NbNiIr2 (space group P4/mmm) by r²SCAN → Bader partial charge averaged over Nb sites 1.59 e, Bader partial charge averaged over Ni sites 0.02 e, Bader partial charge averaged over Ir sites -0.80 e
K3YPu2Se6 (space group C2/m) by r2SCAN+rVV10 → Bader partial charge averaged over K sites 0.80 e, Bader partial charge averaged over Y sites 1.97 e, Bader partial charge averaged over Pu sites 1.75 e, Bader partial charge averaged over Se sites -1.31 e
WFe2Ni2 (space group C2/m) by r²SCAN → Bader partial charge averaged over W sites 0.44 e, Bader partial charge averaged over Fe sites 0.16 e, Bader partial charge averaged over Ni sites -0.38 e
NiTiVS4 (space group Cm) by r²SCAN → Bader partial charge averaged over Ni sites 0.81 e, Bader partial charge averaged over Ti sites 1.77 e, Bader partial charge averaged over V sites 1.44 e, Bader partial charge averaged over S sites -1.00 e
BaPtAs2 (space group P2/m) by r2SCAN+rVV10 → Bader partial charge averaged over Ba sites 1.34 e, Bader partial charge averaged over Pt sites -0.64 e, Bader partial charge averaged over As sites -0.35 e
Ni2FeTe6 (space group C2/m) by r2SCAN+rVV10 → Bader partial charge averaged over Ni sites 0.07 e, Bader partial charge averaged over Fe sites 0.38 e, Bader partial charge averaged over Te sites -0.09 e
Cu3Au8Al2 (space group C2/m) by r²SCAN → Bader partial charge averaged over Cu sites 0.19 e, Bader partial charge averaged over Au sites -0.57 e, Bader partial charge averaged over Al sites 2.01 e
LaZn3Ga (space group I4mm) by r²SCAN → Bader partial charge averaged over La sites 1.49 e, Bader partial charge averaged over Zn sites -0.30 e, Bader partial charge averaged over Ga sites -0.59 e
Sc2Ni2Ge (space group Immm) by r²SCAN → Bader partial charge averaged over Sc sites 1.52 e, Bader partial charge averaged over Ni sites -1.04 e, Bader partial charge averaged over Ge sites -0.97 e
YZr3Zn4 (space group R-3m) by r²SCAN → Bader partial charge averaged over Y sites 1.45 e, Bader partial charge averaged over Zr sites 1.06 e, Bader partial charge averaged over Zn sites -1.16 e
Sr2ZnTeS5 (space group Cmc21) by r²SCAN → Bader partial charge averaged over Sr sites 1.56 e, Bader partial charge averaged over Zn sites 0.92 e, Bader partial charge averaged over Te sites 1.26 e, Bader partial charge averaged over S sites -1.06 e
La4PTe3 (space group I4/mmm) by r2SCAN+rVV10 → Bader partial charge averaged over La sites 1.54 e, Bader partial charge averaged over P sites -1.88 e, Bader partial charge averaged over Te sites -1.43 e